Simulation summary

mBEEF predicts that orthorhombic LaCu$_{2}$AsP (Cmcm) (remark: doubtful: it includes the strain energy of another functional's geometry) has a mixing enthalpy with respect to I4/mmm LaCu$_{2}$P$_{2}$ and I4/mmm LaCu$_{2}$As$_{2}$ of 2.386 meV atom⁻¹.